With r2SCAN meta-GGA, we obtain for the 197Au nuclear gamma resonance (NGR) spectrum of cubic TbCu₄Au intermetallic (F-43m, cubic) a quadrupole splitting (Au) of 0.00 mm/s.
Calculations on an Ag interstitial (Agᵢ) in tetragonal silver gallium sulfide (in the growth that favours it most) with r2SCAN with HSE06 band edges yield a formation energy with Fermi level in mid gap of 1.23 eV.
With MACE-MPA-0 (machine-learned potential), we obtain for monoclinic Cu₂HgTiSe₂Te₂ (C2, monoclinic) an energy of formation of -0.37 eV/atom.
Calculations on tetragonal RhAuBi₄ intermetallic (P4/mmm, tetragonal) with r2SCAN+rVV10 yield a volume of 26.4 Å³/atom.
Calculations on hexagonal magnesium manganese hydride (Mg₃MnH₇) (P6₃/mmc, hexagonal) with r2SCAN meta-GGA yield a hole mass (in the ab plane) of 5.0 m_e and a hole mass (along c) of 8.7 m_e.
With r2SCAN meta-GGA, we obtain for a (001) slab of monoclinic Ce₄Ni₆Al₂₃ intermetallic (C2/m, monoclinic) (terminated by 2 Al, with Al beneath) a work function of 4.36 eV.
Calculations on monoclinic La₄GeTe₂Se (P2/m, monoclinic) with r2SCAN+rVV10 yield a resistivity times mean free path along worst axis of 32.2 ×10⁻¹⁶ Ω m².
With r2SCAN meta-GGA, we obtain for a neutral Rh vacancy (V_Rh) in cubic TiRh₃ intermetallic (Pm-3m, cubic) (Rh-rich) a unrelaxed formation energy of 2.67 eV and a change of net moment of 0.0 μB.
With r2SCAN meta-GGA, we obtain for monoclinic sodium actinium tantalum oxide (NaAc₂TaO₆) (P2₁/c, monoclinic) an energy above hull of 0.0 meV/atom, a cohesive energy of 6.66 eV/atom, a density of 8.60 g/cm³ and a formation energy with spin-orbit coupling of -3.340 eV/atom.
With r2SCAN+U+rVV10, we obtain for rhombohedral calcium manganese chloride (CaMn₃Cl₈) (R-3m, rhombohedral) a highest phonon frequency of 312 cm-1, a highest longitudinal phonon frequency at gamma of 312 cm-1, a mean phonon frequency of 167 cm-1, a Debye temperature of the mean phonon frequency of 321 K, a widest phonon gap of 0 cm-1 and a zero point energy of 31.1 meV/atom.
Calculations on rhombohedral cadmium zinc selenide (CdZnSe₂) (R3m, rhombohedral) with r2SCAN+rVV10 yield a highest phonon frequency of 240 cm-1, a highest longitudinal phonon frequency at gamma of 240 cm-1, a mean phonon frequency of 138 cm-1, a Debye temperature of the mean phonon frequency of 264 K, a widest phonon gap of 0 cm-1 and a zero point energy of 25.6 meV/atom.
Calculations on Pnma Ni2Si(100) on Pna21 LiB3O5(100) with r2SCAN+rVV10 yield a shortest distance across of 1.98 Å and an interface dipole of 0.30 eV.
Calculations on trigonal magnesium tin telluride (MgSnTe₂) (P3m1, trigonal) with r2SCAN+rVV10 yield an isochoric specific heat at 298 K of 0.241 J/(g K).
Calculations on MgV3O8 (C2/c) with r2SCAN+U yield a nearest neighbours (V–O) of 1.62 Å and a nearest neighbours (Mg–O) of 1.98 Å.
With DFT (PBEsol), we obtain for tetragonal Fe₅RhPt₂ intermetallic (I4/mmm, tetragonal) an energy of formation of -0.06 eV/atom.
Calculations on orthorhombic indium tin sulfide (InSn₂S₄) (Cmmm, orthorhombic) with r2SCAN meta-GGA yield a field gradient Vzz (In) of 4.16 ×10²¹ V/m², a field gradient's asymmetry (In) of 0.55, a quadrupole coupling size (In) of 77.6 MHz, a highest NQR line (In) of 12.6 MHz, a field gradient Vzz (Sn) of -4.87 ×10²¹ V/m² and a field gradient's asymmetry (Sn) of 0.07.